DFT results

Task: estimate the r2SCAN result for triclinic La13Mg2 (P-1, no. 2).
Answer: unit-cell volume 534.8 Å³ and number of formula units Z 1

Q: What does r2SCAN give for monoclinic MnBO3 (C2/c, no. 15)?
A: The cell volume is 181.2 Å³ and the number of atoms in the cell is 20.

Q: What does PBE give for cubic Ti3Sb (Pm-3n, no. 223)?
A: The unit cell volume (Z = 2) is 142.2 Å³.

Q: What does r2SCAN give for trigonal K3Li2GaF9 (P-3m1, no. 164)?
A: The unit cell volume is 186.4 Å³, the number of formula units Z is 1 and the volume per atom is 12.43 Å³.

Q: What does MACE-MPA-0 (machine-learned potential) give for rhombohedral YSc3AlN5 (R3m, no. 160)?
A: The unit cell volume (hexagonal axes) is 346.3 Å³ and the number of atoms in the cell is 30.

Q: What does r2SCAN give for tetragonal VW (P4/nmm, no. 129)?
A: The conventional cell volume (Z = 2) is 58.16 Å³.

Q: What does Stillinger-Weber (force field) give for trigonal CdZnSSe (P3m1, no. 156)?
A: The conventional cell volume is 188.6 Å³, the number of formula units Z is 2 and the volume per atom is 23.58 Å³.

Q: What does LDA give for rhombohedral CrNbN2 (R-3m, no. 166)?
A: The unit cell volume (hexagonal axes, Z = 3) is 110.3 Å³.